{"formula": "Dy2S3", "sg": "Pnma", "xc": "r²SCAN", "nearest neighbours (Dy–S) [Å]": 2.72}
{"formula": "La11Pd4Ga9", "sg": "Cmmm", "xc": "r²SCAN", "field gradient Vzz (Pd) [×10²¹ V/m²]": 17.7, "field gradient's asymmetry (Pd)": 0.46, "quadrupole coupling size (Pd) [MHz]": 283, "highest NQR line (Pd) [MHz]": 81.7}
{"formula": "TiNbMn2", "sg": "Fm-3m", "xc": "r²SCAN", "magnetisation [T]": 0.13, "spin polarisation at Fermi level [%]": -44}
{"formula": "TiMn2Co5", "sg": "I4/mmm", "xc": "r²SCAN", "plasma frequency [eV]": 3.22, "rms Fermi velocity [×10⁵ m/s]": 2.66, "resistivity times mean free path [×10⁻¹⁶ Ω m²]": 15.3, "lowest plasma frequency [eV]": 2.07, "highest plasma frequency [eV]": 3.66, "resistivity times mean free path along best axis [×10⁻¹⁶ Ω m²]": 11.8}
{"formula": "SrSbS2F", "sg": "P-1", "case": "interstitial H, in the growth that favours it most", "xc": "r²SCAN+rVV10 with HSE06 band edges", "remark": "further charges may be stable", "formation energy with Fermi level in mid gap [eV]": 0.77}
{"formula": "SrBe2H6", "sg": "C2/m", "xc": "r²SCAN", "electron density of states mass [m_e]": 0.46, "effective density of conduction states at 300 K [per cm³]": 7.9e+18, "distance to the next conduction band [eV]": 1.54, "hole mass [m_e]": 1.1, "hole density of states mass [m_e]": 3.2, "effective density of valence states at 300 K [per cm³]": 1.4e+20}
{"formula": "C20H22CuO4", "sg": "P-1", "xc": "HSE", "theoretical band gap [eV]": 3.1}
{"formula": "Cu(BF4)F", "sg": "C2/c", "xc": "r²SCAN+U", "net moment [μB per atom]": 0.0}
{"formula": "Fe5Pt", "sg": "P4/mmm", "xc": "r²SCAN", "reflectance (450 nm) [%]": 52, "reflectance (550 nm) [%]": 57, "reflectance (633 nm) [%]": 61, "reflectance (650 nm) [%]": 60}
{"formula": "In2AlSe4", "sg": "I-42m", "xc": "r²SCAN+rVV10", "theoretical band gap [eV]": 0.0}
{"formula": "PdH2I8", "sg": "P-1", "xc": "r²SCAN+rVV10", "mean Bader basin volume (Pd) [Å³]": 20.9, "mean Bader basin volume (H) [Å³]": 6.4, "mean Bader basin volume (I) [Å³]": 43.2}
{"formula": "Rb3LiPa2Te6", "sg": "C2/m", "xc": "r²SCAN+rVV10", "electrons per atom (filled shells, Rb 4p)": 6.0, "band centre from the valence band top (filled shells, Rb 4p) [eV]": -11.83, "electrons per atom (filled shells, Pa 6d)": 2.5, "electrons per atom (filled shells, Pa 5f)": 1.8, "band centre from the valence band top (filled shells, Pa 5f) [eV]": -0.67, "electrons per atom (filled shells, Te 5s)": 1.7}
{"formula": "LaAu3Si2", "sg": "C2/m", "xc": "r²SCAN", "electrons per atom (filled shells, Si 3p)": 3.1, "band centre from the Fermi level (filled shells, Si 3p) [eV]": -3.63}
{"formula": "Y4Ni2Zn5", "sg": "P2/m", "xc": "r²SCAN", "absorption of a small sphere in water (400 to 700 nm) [μm²/μm³]": 23, "absorption of a small sphere in water (700 to 1350 nm) [μm²/μm³]": 5.0}
{"formula": "rhombohedral La2NiMnO6", "sg": "R-3", "case": "(10-11) surface, ending in half a plane of Ni over O, from the bulk band edges", "xc": "r²SCAN+U", "surface ionization energy [eV]": 4.3}
{"formula": "ordered Ba0.8Sr0.2O", "sg": "I4/m", "xc": "r²SCAN", "strongest Raman line [cm-1]": 292, "strongest Raman line percent of area": 51, "strongest Raman line efficiency [×10⁻⁹ per cm per sr]": 16, "total Raman efficiency [×10⁻⁹ per cm per sr]": 32, "mean electronic permittivity": 3.83}
{"formula": "MgAl2P2", "sg": "P63/mmc", "xc": "MACE-MPA-0 (machine-learned potential)", "elastic constant C44 [GPa]": 26.80, "Poisson's ratio (Hill average)": 0.298, "longitudinal speed of sound in a polycrystal [km/s]": 7.131, "transverse speed of sound in a polycrystal [km/s]": 3.827, "elastic Debye temperature [K]": 470.1}
{"formula": "LuxBi1−xVO4 (x = 0.875)", "sg": "I41/amd", "case": "randomly mixed alloy", "xc": "r²SCAN", "mixing energy [meV/atom]": 3.3, "interaction parameter [eV per shared site]": 0.179, "density [g/cm³]": 6.29, "volume above Vegard's law [%]": 0.0}
{"formula": "(Sn0.78Ge0.22)O2 glass", "xc": "r²SCAN+rVV10", "remark": "a learned potential made the glass; this method failed its lab check; its conductivities tend to be low", "Allen-Feldman thermal conductivity (100 K) [W/(m K)]": 0.409, "Allen-Feldman thermal conductivity (150 K) [W/(m K)]": 0.545, "Allen-Feldman thermal conductivity (200 K) [W/(m K)]": 0.640, "Allen-Feldman thermal conductivity (250 K) [W/(m K)]": 0.708, "Allen-Feldman thermal conductivity (400 K) [W/(m K)]": 0.816, "Allen-Feldman thermal conductivity (500 K) [W/(m K)]": 0.849}
{"formula": "MgSc2O4", "sg": "Cmcm", "xc": "AM05", "hole mass (harmonic mean over directions) [m_e]": 1.053}
{"formula": "Nd2HfS5", "sg": "Pnma", "xc": "r²SCAN", "rms displacement along one axis at 298 K (Nd) [Å]": 0.080, "rms displacement along one axis at 298 K (Hf) [Å]": 0.074, "rms displacement along one axis at 298 K (S) [Å]": 0.083}
{"formula": "V3NiSb5", "sg": "C2/m", "xc": "r²SCAN+rVV10", "density [g/cm³]": 7.48, "energy above competing phases [meV/atom]": 173, "cohesive energy [eV/atom]": 3.83, "states at Fermi level [per eV per atom]": 0.48}
{"formula": "Rb2Na2TiO4", "sg": "I-42m", "xc": "r²SCAN", "volume [Å³ per atom]": 21}
{"formula": "InP3", "sg": "R-3m", "xc": "HSE06 + SOC", "undoped conductivity over relaxation time (300 K) [×10¹⁸ per Ω m s]": 50, "undoped conductivity over relaxation time (600 K) [×10¹⁸ per Ω m s]": 52, "undoped conductivity over relaxation time (900 K) [×10¹⁸ per Ω m s]": 54}
{"formula": "Sc2RuPt", "sg": "P4/mmm", "xc": "PET-OMAD-S (machine-learned potential)", "lowest optical phonon at the zone centre (negative if imaginary) [cm⁻¹]": 121.0}
{"formula": "Nb8Ru", "sg": "I4/mmm", "xc": "r²SCAN", "states at the Fermi level per eV per atom of its element (Nb 4d)": 0.83, "states at the Fermi level per eV per atom of its element (Ru 4d)": 0.36}
{"formula": "C5H4CuN2O4", "sg": "P21/c", "xc": "r²SCAN+rVV10", "bulk over shear modulus": 2.54, "longitudinal sound speed [km/s]": 4.34, "transverse sound speed [km/s]": 2.20, "mean sound speed [km/s]": 2.47, "Debye temperature [K]": 342, "minimum lattice thermal conductivity [W/(m K)]": 1.1}
{"formula": "Zr17.5Bi14Nb3.5O64.9 glass", "xc": "r²SCAN+rVV10", "remark": "a learned potential made the glass", "mean Born charge (Bi) [e]": 4.23, "mean Born charge (Nb) [e]": 5.77, "mean Born charge (O) [e]": -2.64, "mean Born charge (Zr) [e]": 5.23}
{"formula": "ordered CdSe0.5S0.5", "sg": "R-3m", "xc": "r²SCAN+rVV10", "net moment [μB per atom]": 0.0}
{"formula": "SrBi2O6", "sg": "P63/mcm", "xc": "r²SCAN + SOC", "undoped carriers of each sign (900 K) [per cm³]": 4.9e+15}
{"formula": "Sc3TlIn2Te6", "sg": "C2/m", "xc": "GGA-PBEsol", "shear modulus (Hill average) [GPa]": 24.18, "Young's modulus (Hill average) [GPa]": 59.79, "highest zone-centre vibration of the computed cell [cm⁻¹]": 239.6, "energy of mixing from ScInTe2 and ScTlTe2 in the R-3m structure [meV/atom]": 1.258, "Poisson's ratio (Hill average)": 0.236, "longitudinal speed of sound in a polycrystal [km/s]": 3.338}
{"formula": "RaCoO2Cl", "sg": "Cmcm", "xc": "HSE", "sizes of the largest moments within atomic spheres (Co) [μB]": 1.72}